Simulation summary

| Crystal | Space group | Method | Remark | Result |
|---|---|---|---|---|
| CsGaOF2 | Pbcm | DFT-HSE06 | - | M_tot per f.u. 0.00 Bohr magnetons |
| tetragonal Ba₂CoF₆ | I4/mmm | DFT-HSE06 | other calculations of this phase find no net moment | total moment μ_tot 3.00 μB per formula unit |
| tetragonal PrMg₂PdSi | I4/mmm | DFT-r2SCAN | 4f moments left out | magnetic moment per formula unit 0.27 μB |
| ReNiSn | F-43m | MS-PBEl | another spin order may be lower | net magnetic moment 2.40 μB/formula unit |